DFT results

Sr2ZrTiO6 in P4/mmm | SevenNet-l3i5 (machine-learned potential) | unit-cell volume 135.2 Å³ | number of formula units Z 1